{"formula": "C₄H₁₂F₂Ga₂N₂O₈P₂", "sg": "P-1", "xc": "r2SCAN+rVV10", "elastic constant C45 [GPa]": 0.0, "elastic constant C46 [GPa]": 5.6, "elastic constant C56 [GPa]": 2.8}
{"formula": "La₄SbTe₂S", "sg": "P2/m", "xc": "r2SCAN+rVV10", "elastic constant C11 [GPa]": 108, "elastic constant C12 [GPa]": 33.4, "elastic constant C13 [GPa]": 51.2, "elastic constant C22 [GPa]": 106, "elastic constant C23 [GPa]": 50.4, "elastic constant C33 [GPa]": 90.0}
{"formula": "Sr₂RhIr₂", "sg": "Immm", "xc": "r2SCAN", "elastic constant C44 [GPa]": 27.6, "elastic constant C55 [GPa]": 22.8, "elastic constant C66 [GPa]": 47.0}
{"formula": "Sc₃Rh₇P₄", "sg": "C2/m", "xc": "r2SCAN", "elastic constant C44 [GPa]": 83.4, "elastic constant C55 [GPa]": 83.8, "elastic constant C66 [GPa]": 105, "elastic constant C15 [GPa]": -10.5, "elastic constant C25 [GPa]": 7.9, "elastic constant C35 [GPa]": 14.5}
{"formula": "V₃Mn₂Fe", "sg": "P4/mmm", "xc": "r2SCAN", "elastic constant C11 [GPa]": 207, "elastic constant C12 [GPa]": 45.9, "elastic constant C13 [GPa]": 46.6, "elastic constant C33 [GPa]": 223, "elastic constant C44 [GPa]": 92.9, "elastic constant C66 [GPa]": 92.0}
{"formula": "YHfAu₄", "sg": "P4/mmm", "xc": "r2SCAN", "elastic constant C11 [GPa]": 172, "elastic constant C12 [GPa]": 128, "elastic constant C13 [GPa]": 102, "elastic constant C33 [GPa]": 250, "elastic constant C44 [GPa]": 53.0, "elastic constant C66 [GPa]": 90.7}
{"formula": "KPb₂Cl₅", "sg": "P2₁/c", "xc": "r2SCAN+rVV10", "elastic constant C44 [GPa]": 13.7, "elastic constant C55 [GPa]": 14.1, "elastic constant C66 [GPa]": 17.8, "elastic constant C15 [GPa]": 0.7, "elastic constant C25 [GPa]": 0.0, "elastic constant C35 [GPa]": 0.1}
{"formula": "Sc₃AuGa₃", "sg": "Imm2", "xc": "r2SCAN", "elastic constant C44 [GPa]": 60.2, "elastic constant C55 [GPa]": 40.9, "elastic constant C66 [GPa]": 79.1}
{"formula": "Ba₃In₂As₄", "sg": "C2/c", "xc": "r2SCAN+rVV10", "elastic constant C46 [GPa]": -2.2}
{"formula": "Co3AlSi5", "sg": "C2/c", "xc": "r2SCAN", "elastic constant C11 [GPa]": 259, "elastic constant C12 [GPa]": 152, "elastic constant C13 [GPa]": 130, "elastic constant C22 [GPa]": 252, "elastic constant C23 [GPa]": 143, "elastic constant C33 [GPa]": 270}
{"formula": "FeNi₉Si₂", "sg": "P4/mmm", "xc": "r2SCAN", "elastic constant C11 [GPa]": 337, "elastic constant C12 [GPa]": 171, "elastic constant C13 [GPa]": 178, "elastic constant C33 [GPa]": 331, "elastic constant C44 [GPa]": 146, "elastic constant C66 [GPa]": 144}
{"formula": "CrCoRu", "sg": "P2₁/m", "xc": "r2SCAN", "elastic constant C44 [GPa]": 99.6, "elastic constant C55 [GPa]": 103, "elastic constant C66 [GPa]": 90.0, "elastic constant C15 [GPa]": -20.7, "elastic constant C25 [GPa]": 6.3, "elastic constant C35 [GPa]": -2.9}
{"formula": "SrPtF₆", "sg": "R-3m", "xc": "r2SCAN", "elastic constant C11 [GPa]": 83.8, "elastic constant C12 [GPa]": 54.8, "elastic constant C13 [GPa]": 44.6, "elastic constant C33 [GPa]": 154, "elastic constant C44 [GPa]": 30.9, "elastic constant C14 [GPa]": -1.7}
{"formula": "InTeSe", "sg": "P2₁/c", "xc": "r2SCAN+rVV10", "elastic constant C11 [GPa]": 24.6, "elastic constant C12 [GPa]": 18.3, "elastic constant C13 [GPa]": 8.3, "elastic constant C22 [GPa]": 47.9, "elastic constant C23 [GPa]": 6.2, "elastic constant C33 [GPa]": 55.0}
{"formula": "Sr₂ZnGa₂", "sg": "C2/m", "xc": "r2SCAN", "elastic constant C11 [GPa]": 60.0, "elastic constant C12 [GPa]": 30.1, "elastic constant C13 [GPa]": 15.0, "elastic constant C22 [GPa]": 69.8, "elastic constant C23 [GPa]": 21.0, "elastic constant C33 [GPa]": 76.8}
{"formula": "Ba₄In₂Te₂S₅", "sg": "P4/mbm", "xc": "r2SCAN+rVV10", "elastic constant C11 [GPa]": 62.2, "elastic constant C12 [GPa]": 26.4, "elastic constant C13 [GPa]": 23.3, "elastic constant C33 [GPa]": 79.9, "elastic constant C44 [GPa]": 20.3, "elastic constant C66 [GPa]": 25.2}